Calculated properties

PaHfTe4 (protactinium hafnium telluride) (P2/m, No. 10) by r2SCAN+rVV10 → conventional cell volume (6 atoms) 202.1 Å³
LiZn2GaS4 (lithium zinc gallium sulfide) (I-42m, No. 121) by r²SCAN → volume of the conventional unit cell (Z = 2) 314.5 Å³, volume per atom 19.66 Å³
ZrSiC2 (P63mc, No. 186) by vdW-DF-cx → volume of the unit cell 107.2 Å³, number of formula units Z 2, volume per atom 13.40 Å³
Pb3Ti2SnO9 (lead titanium tin oxide) (Pm, No. 6) by GGA-PBEsol → volume of the conventional unit cell (15 atoms) 193.6 Å³, volume per atom 12.90 Å³
Ga2AsSb (P3m1) by PET-OMAD-S (machine-learned potential) → volume of the conventional unit cell 102.2 Å³, number of atoms in the cell 4, volume per atom 25.56 Å³
B1 BaO by MACE-MPA-0 (machine-learned potential) → cell volume V (Z = 4) 174.8 Å³, volume per atom 21.84 Å³
BaCuAuF6 (barium copper gold fluoride) (C2, No. 5) by SevenNet-0 (machine-learned potential) → volume of the unit cell 304.2 Å³, number of atoms in the cell 18
AlNbO4 (aluminum niobium oxide) (Pnc2, No. 30) by r²SCAN → unit-cell volume 121.1 Å³, number of formula units Z 2
Ca6AuN3 (calcium gold nitride) (P21/m, No. 11) by r²SCAN → unit cell volume (20 atoms) 414.4 Å³, volume per atom 20.72 Å³
BaBiAsO6 (P312, No. 149) by r2SCAN+D3(BJ)-ATM → cell volume V 138.4 Å³, number of formula units Z 1
BaB6 (barium boride) (Pm-3m, No. 221) by AM05 → unit-cell volume 76.37 Å³, number of atoms in the cell 7
ScGeSb (P4/nmm, No. 129) by r²SCAN → unit cell volume 128.6 Å³, number of formula units Z 2
TaAs (tantalum arsenide) (Fm-3m, No. 225) by GGA-PBE → conventional cell volume (Z = 4) 145.9 Å³, volume per atom 18.24 Å³
Pd2NiSn4 intermetallic (R-3m, No. 166) by r2SCAN+rVV10 → unit cell volume (hexagonal axes) 419.0 Å³, number of atoms in the cell 21
BaMg4GeSi2 (P4/mmm, No. 123) by r²SCAN → cell volume V 183.7 Å³, number of atoms in the cell 8
BaGa6 intermetallic (P4/mmm, No. 123) by HSE06 → conventional cell volume (Z = 1) 156.9 Å³
MgS (magnesium sulfide) (Cm, No. 8) by r²SCAN → volume of the unit cell (Z = 78) 2841 Å³, volume per atom 18.21 Å³
1T-NbS2 by r2SCAN+D3(BJ) → volume of the unit cell 57.61 Å³, number of formula units Z 1, volume per atom 19.20 Å³
LaAu2Zn3 intermetallic (P6/mmm, No. 191) by GGA-PBEsol → volume of the unit cell 112.0 Å³, number of formula units Z 1, volume per atom 18.66 Å³
Sc2WRe3 intermetallic (P63/mmc, No. 194) by r²SCAN → volume of the conventional unit cell (12 atoms) 209.4 Å³
Zr3CP (R3c, No. 161) by GGA-PBE → volume of the conventional unit cell (hexagonal axes) 538.2 Å³, number of formula units Z 6
Ag8Cu intermetallic (P-3m1, No. 164) by GGA-PBEsol → volume of the unit cell 145.2 Å³, number of atoms in the cell 9
Ag6ZnGa8 intermetallic (R-3, No. 148) by r²SCAN → unit cell volume (hexagonal axes) 803.3 Å³, number of formula units Z 3, volume per atom 17.85 Å³
Mn2Sc2S5 (manganese scandium sulfide) (C2/m, No. 12) by r2SCAN+rVV10 → volume of the unit cell (Z = 6) 1045 Å³